DFT results

Compound & Symmetry & Functional & Result \\
\hline
Y$_6$BiAs$_3$Se$_2$ & C2/m & r2SCAN+rVV10 & mean atomic volume 25.3 A^3/atom \\
SrAg6F8 & R-3 & r²SCAN & wavenumber of the lowest-lying optical phonon at the Brillouin zone centre (negative if imaginary) 30.84 cm⁻¹ \\